r2SCAN+U gives ilmenite-type MgMnO<sub>3</sub> an isochoric specific heat at 298 K of 0.688 J/(g K).